First-principles data

Q: What does r2SCAN give for Tl5S2I (space group I4/mcm)?
A: The total magnetic moment is 0.00 μB per formula unit.

Q: What does PBE+D3 give for GdPdBi (space group F-43m) (remark: in its own antiferromagnetic order)?
A: The magnetic moment per formula unit is 0.00 μB.

Task: estimate the HSE06 result for tetragonal LiCaCuZrF8 (space group #82).
Answer: net moment 0.00 μB/formula unit

Task: estimate the r²SCAN+U result for monoclinic Tl2CdUBr8 (space group #10).
Answer: total magnetic moment 2.00 μB per formula unit

Task: estimate the r2SCAN result for orthorhombic K3Ba3Fe8Co4As12 (space group #65).
Answer: magnetic moment 0.00 μB/formula unit

Q: What does PBE give for Y2V2AlSb (space group Amm2) (remark: not the ground state)?
A: The magnetic moment per formula unit is 3.50 μB.

Q: What does r2SCAN give for NbRhB (space group Pnma)?
A: The total magnetic moment is 0.00 μB/formula unit.

Task: estimate the r2SCAN result for tetragonal Ti6Al2CO (space group #128).
Answer: magnetic moment 0.00 μB per formula unit

Q: What does r²SCAN+rVV10 give for Tl2Sn2S5 (space group C2/c)?
A: The total spin moment is 0.00 μB/formula unit.

Q: What does r²SCAN+U give for Cu3MnO4 (space group P42/mmc)?
A: The net magnetisation per formula unit is 0.00 Bohr magnetons.

Task: estimate the PBE result for orthorhombic HoB2C (space group #55) (remark: 4f moments left out).
Answer: magnetic moment per formula unit 0.00 μB

Q: What does r2SCAN give for CaAl2ThO6 (space group R32)?
A: The net magnetic moment is 0.00 μB per formula unit.

Q: What does r²SCAN+rVV10 give for rhombohedral Pb3Bi2S6 (space group #166)?
A: The magnetic moment is 0.00 μB/formula unit.

Q: What does r2SCAN give for cubic Ca12Be17O29 (space group #216)?
A: The total magnetic moment is 0.00 μB/formula unit.

Q: What does r2SCAN give for orthorhombic Pb2ZrCrO6 (space group #25)?
A: The magnetic moment per formula unit is 0.00 μB.

Task: estimate the LDA result for rhombohedral Cd2Fe3Si (space group #166) (remark: another spin order may be lower).
Answer: total magnetic moment 5.21 μB/formula unit

Q: What does r²SCAN+U give for tetragonal CsMnO2 (space group #141)?
A: The net magnetic moment is 4.0 μB/formula unit.

Task: estimate the r2SCAN result for CeGaO3 (space group R-3c) (remark: other calculations of this phase find no net moment).
Answer: magnetic moment 1.0 μB/formula unit

Task: estimate the HSE06 result for tetragonal CuAl3P2Se2 (space group #115).
Answer: magnetic moment per formula unit 0.00 μB

Q: What does r²SCAN+U give for Ba2PdUO6 (space group Fm-3m)?
A: The net magnetic moment is 0.00 μB/formula unit.

Q: What does r²SCAN+rVV10 give for monoclinic NaTaSiO5 (space group #15)?
A: The magnetic moment per formula unit is 0.00 μB.

Q: What does r2SCAN give for trigonal Cs4IrPtF12 (space group #164) (remark: another spin order may be lower)?
A: The magnetic moment is 1.00 μB per formula unit.

Q: What does r2SCAN give for YMnNiGe2 (space group I-4m2)?
A: The total magnetic moment is 4.12 μB per formula unit.

Q: What does r2SCAN give for tetragonal PtBe3 (space group #139)?
A: The total magnetic moment is 0.00 μB per formula unit.

Task: estimate the r2SCAN result for tetragonal Mg2Cd3Pb4 (space group #129).
Answer: total spin moment 0.00 μB/formula unit

Q: What does r2SCAN give for monoclinic HfGe2N4 (space group #12)?
A: The net magnetic moment is 0.00 μB per formula unit.

Task: estimate the r2SCAN result for triclinic Ni3Pt2 (space group #2).
Answer: magnetic moment 3.24 μB per formula unit

Q: What does r²SCAN+D4 give for trigonal zirconia (space group #164)?
A: The net magnetic moment is 0.00 μB per formula unit.

Task: estimate the optB88-vdW result for tetragonal Y2MoO2 (space group #139) (remark: not the ground state).
Answer: net magnetisation per formula unit 3.74 Bohr magnetons

Q: What does MS1 give for hexagonal tricobalt nitride (remark: other calculations of this phase find no net moment)?
A: The total magnetic moment per formula unit is 3.15 μB.

Q: What does PBE give for tetragonal calcium nickel nitride (space group #131)?
A: The net magnetisation per formula unit is 0.00 Bohr magnetons.

Q: What does r2SCAN give for CaPt3 (space group Pm-3m)?
A: The magnetic moment per formula unit is 0.00 μB.